DFT results

According to rigid-ion Morse (force field), SnGeTi4O12 (space group No. 5) (remark: doubtful) has a unit-cell volume of 694.6 Å³, a number of atoms in the cell of 36 and a volume per atom of 19.30 Å³.